Computed values

formula; space group; case; method; result
Co0.5Mn0.5Si; No. 198; substitutionally disordered alloy; r²SCAN; "mean abs. μ_spin in Mn spheres 1.77 μ_B; mean abs. μ_spin in Co spheres 0.48 μ_B; mean abs. μ_spin in Si spheres 0.06 μ_B"
MnAl0.25Mg0.75Ge; No. 129; substitutionally disordered alloy; r²SCAN; mean abs. μ_spin in Mn spheres 3.51 μ_B
NiW0.25Mo0.75O4; P2/c; random alloy; r²SCAN+U; mean abs. μ_spin in Ni spheres 1.69 μ_B
Al3.5Ni0.5C3; No. 166; substitutionally disordered alloy; r²SCAN; mean abs. μ_spin in Ni spheres 0.72 μ_B
Ta2V0.083Mg0.917O6; No. 136; substitutionally disordered alloy; r²SCAN+U; mean abs. μ_spin in V spheres 2.12 μ_B
YV0.125Al0.875O3; No. 62; substitutionally disordered alloy; r²SCAN+U; mean abs. μ_spin in V spheres 1.48 μ_B
(V0.875Ru0.125)2O5; No. 59; substitutionally disordered alloy; r²SCAN+rVV10; mean abs. μ_spin in Ru spheres 0.35 μ_B